Calculated properties

r2SCAN meta-GGA run on Rh12IrPt3 (P4/mmm) finished: Rh-4d N(EF) per eV per Rh atom = 1.38, Ir-5d N(EF) per eV per Ir atom = 1.04, Pt-5d N(EF) per eV per Pt atom = 1.03
r2SCAN meta-GGA run on Sc4Mg3Al (R-3m) finished: volume-specific absorption cross-section σ_abs/V of a small sphere in H₂O (400–700 nm) = 21 μm²/μm³, volume-specific absorption cross-section σ_abs/V of a small sphere in H₂O (700–1350 nm) = 5.6 μm²/μm³
r2SCAN meta-GGA run on MgSc6Cu5 (Cmmm), neutral Sc vacancy (next to 6 Cu, 2 Mg and 6 Sc), 36-atom cell finished: mean density of states in a window of roughly ±0.4 eV centred on EF = 0.737 states/eV per atom
r2SCAN meta-GGA run on Sr(PF6)F (P-1) finished: mean Sr on-site force constant = 116 N/m, mean P on-site force constant = 878 N/m, mean F on-site force constant = 210 N/m
r2SCAN+rVV10 with HSE06 band edges run on CsPbF3(110) contacted by Pt(110) (remark: this method failed a lab check: a barrier's change between two metals on one substrate) finished: Schottky barrier height for electrons = 2.09 eV, Schottky barrier height for holes = 0.671 eV
r2SCAN meta-GGA run on Ba4O3F2 (C2/m) (remark: doubtful: two programs disagree under PBEsol) finished: hole conductivity effective mass (directional harmonic mean) = 3.416 m_e
r2SCAN meta-GGA run on Mg6CrN5 (P6_3/mcm) finished: calculated VBM–CBM gap = 1.00 eV
r2SCAN+D4 run on NaSrAlH6 (F-43m) finished: formation energy = -0.41 eV/atom
r2SCAN meta-GGA run on Ba2Pt4Sn3Ge (P-4m2) finished: unscreened Drude plasma frequency ħω_p = 4.21 eV, lowest bare plasma energy over all polarisations = 2.36 eV, lowest bulk plasmon energy = 11.76 eV, Q_LSP (−ε′/ε″) at 633 nm = 0.76, solar absorptance of an opaque sample = 38 %, daylight transmittance of a 10 nm film = 39 %
r2SCAN with HSE06's shift run on amorphous Ge44Si22Se34 (remark: a learned potential made the glass; this method failed a lab check: Tauc gap, between like materials) finished: calculated Tauc band gap = 0.878 eV
PET-OMAD-S (machine-learned potential) run on ZnTlAlS4 (I-4) finished: mean atomic volume = 22.1 Å³/atom
r2SCAN+rVV10 run on C6H16Br4Cu2N2 (P2_1/c) finished: specific isochoric heat capacity cv at T = 298 K = 0.549 J/g·K
HSE06+D3(BJ) run on ZrTe2 (R-3m), +2.4% uniaxial strain along [11-20], other dimensions held finished: lowest ω_opt(Γ) (< 0 if imaginary) = 104.5 1/cm
r2SCAN meta-GGA run on Cs2Li2HfS4 (C2/m) finished: shortest Li–S distance = 2.35 Å, shortest Hf–S distance = 2.55 Å, shortest Cs–S distance = 3.52 Å
r2SCAN+rVV10 run on TiNbTe4 (P2/m) finished: elastic stiffness C44 = 8.2 GPa, elastic stiffness C55 = 8.4 GPa, elastic stiffness C66 = 31.7 GPa, elastic stiffness C15 = 0.2 GPa, elastic stiffness C25 = -0.1 GPa, elastic stiffness C35 = 0.5 GPa
r2SCAN meta-GGA run on CaAlAs (Cmcm) finished: volume-specific absorption cross-section σ_abs/V of a small sphere in H₂O (400–700 nm) = 6.2 μm²/μm³, volume-specific absorption cross-section σ_abs/V of a small sphere in H₂O (700–1350 nm) = 1.7 μm²/μm³
DFT (PBEsol) run on MgZn5SSe5 (Pm) finished: formation energy = -0.77 eV/atom
WC run on HgScAu (Cmcm) finished: mean density of states in a window of roughly ±0.4 eV centred on EF = 0.552 states/eV per atom
r2SCAN meta-GGA run on UCr2Si2 (I4/mmm) finished: color coordinate L* = 76, CIELAB a* = 0.00, CIE 1976 b* coordinate = 3, chroma (C*ab) = 3
r2SCAN meta-GGA run on FeNi24Ga7 (Pm-3m) finished: formation energy = -0.26 eV/atom
r2SCAN meta-GGA run on Zn2OS (I-42d) finished: shear modulus G = 38.9 GPa, modulus of elasticity = 104 GPa, lateral contraction ratio ν = 0.34, ρ_calc = 4.88 g/cm^3, bulk modulus (K) = 108 GPa, universal anisotropy factor AU = 1.4
r2SCAN shifted to the HSE06 gap run on Cs2Sb4O11 (C2/m) finished: zero-frequency electronic refractive index = 1.80, high-frequency dielectric constant = 3.24, real part of the complex refractive index at 589 nm = 1.83, optical anisotropy Δn in the long-wavelength limit = 0.021, birefringence at a wavelength of 589 nm = 0.022, Abbe number = 38
r2SCAN meta-GGA run on CrMnAl4 (P4/mmm) finished: unscreened Drude plasma frequency ħω_p = 4.17 eV, lowest bare plasma energy over all polarisations = 1.75 eV, lowest bulk plasmon energy = 18.03 eV, solar absorptance of an opaque sample = 47 %, daylight transmittance of a 10 nm film = 22 %, width of the energy range where the principal components of Re ε differ in sign = 0.24 eV
PET-OMAD-S (machine-learned potential) run on TaW4Mo5 (P4/mmm) finished: mean atomic volume = 15.7 Å³/atom
r2SCAN meta-GGA run on Sr3Ni7N4 (Immm) finished: avg. Bader vol. (Sr) = 18.8 Å^3, avg. Bader vol. (Ni) = 16.8 Å^3, avg. Bader vol. (N) = 11.6 Å^3
HSE06+SOC run on In7AlAs8 (F-43m), hole-type charge carriers finished: thermoelectric power at 300 K and a carrier density of 1e+18 cm⁻³ = 458 uV/K, thermoelectric power at 300 K and a carrier density of 1e+19 cm⁻³ = 264 uV/K, thermoelectric power at 300 K and a carrier density of 1e+20 cm⁻³ = 106 uV/K, thermoelectric power at 300 K and a carrier density of 1e+21 cm⁻³ = 39 uV/K
r2SCAN meta-GGA run on Y2Ir3Cu (R-3m) finished: formation energy = -0.72 eV/atom
r2SCAN+rVV10 with HSE06 band edges run on Hg3CdS4 (Pmn2_1), cadmium-site vacancy (V_Cd), defect formation energy minimized over growth conditions finished: E_form (EF at midgap) = 1.32 eV
HSE06 hybrid DFT run on m-HfO2, nitrogen–nitrogen complex (N_O–N_O) (remark: N_O–N_O(+6) may not be converged) finished: charge-state transition level (+6/+4) referenced to the VBM = 0.38 eV, charge-state transition level (+6/+4) under the CBM = 5.31 eV
the study of a defect (r2SCAN, against HSE06's band edges, with one trapped carrier's self-interaction removed) run on Li2CdSiS4 (C2), silver incorporated on the cadmium sublattice (Ag_Cd) finished: E_f(defect) at EF = (EV + EC)/2 for the most favorable chemical potentials = -0.65 eV
r2SCAN meta-GGA run on Ti4Ga5Al (P4/m) finished: mean atomic volume = 15.6 Å³/atom
r2SCAN meta-GGA run on La3Au9Ga2 (Immm) finished: bare plasma frequency ωpl = 3.58 eV, RMS Fermi velocity = 4.46 ×10⁵ m/s, ρ0 × λ = 18.8 ×10⁻¹⁶ Ω m², minimum plasma frequency = 2.82 eV, ħω_p (max) = 4.28 eV, ρ × λ (best axis) = 14.1 ×10⁻¹⁶ Ω m²